MgWRh2 in P4/mmm, (100) plane strained biaxially by +4.5%, remaining dimensions unchanged / PBEsol / frequency of the lowest Γ-point optical mode (negative values denote imaginary frequencies) 113.2 cm^-1
Al2(CN2)3 in R-3c / r2SCAN / electron effective mass m* 1.00 m_e
Hf4MnIr3 in I4/mmm / r2SCAN / DOS at the Fermi level (SOC included) 0.48 per eV per atom / E_coh with spin-orbit coupling 6.60 eV per atom
Mg2Cu2Al3 in C2/m / r2SCAN / electronic density of states at the Fermi level N(E_F) 0.25 per eV per atom
cubic lanthanum(111) on top of Bi2Te2S(0001) / r2SCAN+rVV10 (remark: this method failed a lab check: work of separation) / work of separation 1.79 J/m^2
Ti6NiP2 in P-62m / r2SCAN / unscreened plasma frequency 3.08 eV / RMS Fermi velocity 2.55 ×10⁵ m/s / λ × ρ_0 13.7 ×10⁻¹⁶ Ω m² / minimum plasma frequency 1.98 eV / Drude plasma energy (maximum over directions) 4.55 eV / resistivity scaling figure of merit ρλ for the best axis 6.49 ×10⁻¹⁶ Ω m²
lithium hexaboride in Pm-3m / r2SCAN / K_0 139 GPa
zinc telluride in F-43m, defect pair of substitutional Cl on the Te site and substitutional Al on the Zn site / HSE06 (remark: the host may rearrange around Al_Zn–Cl_Te(0); Al_Zn–Cl_Te can rearrange into a lower defect) / (0/2+) level relative to the valence band maximum 1.35 eV / (0/2+) level's depth below the conduction band minimum 0.88 eV